Crystal & Functional & Remark & Result \\
\hline
glassy iron-cobalt-boron (42 at.% Fe, 25 at.% Co and 33 at.% B) & r2SCAN & a learned potential made the glass & phonon heat capacity C$_v$(100 K) in the harmonic approximation 0.222 kJ/(kg K); phonon heat capacity C$_v$(150 K) in the harmonic approximation 0.331 kJ/(kg K); phonon heat capacity C$_v$(200 K) in the harmonic approximation 0.404 kJ/(kg K); phonon heat capacity C$_v$(250 K) in the harmonic approximation 0.454 kJ/(kg K); phonon heat capacity C$_v$(300 K) in the harmonic approximation 0.488 kJ/(kg K); phonon heat capacity C$_v$(400 K) in the harmonic approximation 0.529 kJ/(kg K) \\
amorphous Ge26Se52Te22 & r²SCAN+rVV10 & a learned potential made the glass & phonon heat capacity C$_v$(500 K) in the harmonic approximation 0.278 kJ/(kg K); phonon heat capacity C$_v$(600 K) in the harmonic approximation 0.280 kJ/(kg K) \\
amorphous Ti60Zr40 oxide & r²SCAN+rVV10 & a learned potential made the glass & phonon heat capacity C$_v$(500 K) in the harmonic approximation 0.680 kJ/(kg K); phonon heat capacity C$_v$(600 K) in the harmonic approximation 0.705 kJ/(kg K) \\
germanium-antimony-tellurium-sulfur glass (35 at.% Ge, 21 at.% Sb, 13 at.% Te and 31 at.% S) & r²SCAN+rVV10 & a learned potential made the glass & phonon heat capacity C$_v$(500 K) in the harmonic approximation 0.314 kJ/(kg K); phonon heat capacity C$_v$(600 K) in the harmonic approximation 0.316 kJ/(kg K) \\
amorphous Co75Si15Nb10 & r2SCAN & a learned potential made the glass; some cells are partly ordered & phonon heat capacity C$_v$(500 K) in the harmonic approximation 0.417 kJ/(kg K); phonon heat capacity C$_v$(600 K) in the harmonic approximation 0.422 kJ/(kg K) \\
Hf-Zr-Y-Sc-O glass (cation ratio Hf:Zr:Y:Sc = 36:28:20:16) & r²SCAN+rVV10 & a learned potential made the glass & phonon heat capacity C$_v$(500 K) in the harmonic approximation 0.440 kJ/(kg K); phonon heat capacity C$_v$(600 K) in the harmonic approximation 0.454 kJ/(kg K) \\
Si$_{0.66}$N$_{0.34}$:H glass (6 at.% H, density 2.383 g/cm³) & r²SCAN+rVV10 & a learned potential made the glass & phonon heat capacity C$_v$(500 K) in the harmonic approximation 0.934 kJ/(kg K); phonon heat capacity C$_v$(600 K) in the harmonic approximation 0.983 kJ/(kg K) \\
amorphous C78H22 at 2.332 g/cm³ & r²SCAN+rVV10 & a learned potential made the glass & phonon heat capacity C$_v$(500 K) in the harmonic approximation 1.41 kJ/(kg K); phonon heat capacity C$_v$(600 K) in the harmonic approximation 1.62 kJ/(kg K) \\